Computed values

[r²SCAN with spin–orbit coupling] Cu2ZrSe2S (C2/m): valence-band spin splitting = 0.00 meV, spin-splitting parameter α of the valence band = 0.00 eV Å, spin-splitting energy ΔE (CB) = 0.00 meV, SOC-induced spin-splitting parameter α (conduction band) = 0.00 eV Å
[r²SCAN with spin–orbit coupling] C8H6MoO3 (P21/c): valence-band spin splitting = 0.00 meV, spin-splitting parameter α of the valence band = 0.00 eV Å, spin-splitting energy ΔE (CB) = 0.00 meV, SOC-induced spin-splitting parameter α (conduction band) = 0.00 eV Å
[r²SCAN with spin–orbit coupling] CsWAsO6 (Ima2): valence-band spin splitting = 0.00 meV, spin-splitting energy ΔE (CB) = 13 meV, SOC-induced spin-splitting parameter α (conduction band) = 0.22 eV Å
[r²SCAN with spin–orbit coupling] LaSb3Se6 (P2_1/m): valence-band spin splitting = 0.00 meV, spin-splitting parameter α of the valence band = 0.00 eV Å, spin-splitting energy ΔE (CB) = 0.00 meV, SOC-induced spin-splitting parameter α (conduction band) = 0.00 eV Å